Simulation summary

Ge (100) contacted by TiCu was studied in r2SCAN meta-GGA, where its interface energy equals -0.30 J/m².

c-BN (110) contacted by Bi was studied in r2SCAN meta-GGA, where its interface energy equals 3.20 J/m².

LaPd5 on InGaP2(001) was studied in r2SCAN meta-GGA, where its interface energy equals -0.49 J/m².

Within r2SCAN meta-GGA, F-terminated diamond (111) contacted by ZrRuSi is found to have an interface energy of -4.05 J/m².

Si (100) contacted by Lu$_{3}$Si$_{5}$, with interfacial Be was studied in r2SCAN meta-GGA, where its interface energy equals 0.67 J/m².

Within r2SCAN meta-GGA, 6H-SiC (0001) contacted by RhTe$_{2}$ is found to have an interface energy of 0.86 J/m².

3C-SiC (110) contacted by ErSi was studied in r2SCAN meta-GGA, where its interface energy equals 2.05 J/m².

Within r2SCAN meta-GGA, In$_{2}$AsP (110) contacted by CuGa$_{2}$ is found to have an interface energy of 0.61 J/m².